Simulation summary

crystal; symmetry; theory; electronic heat capacity coefficient γ [mJ/(mol K²)]
NbAgCo2Ni2; Imm2; PBEsol+DMFT; 31.320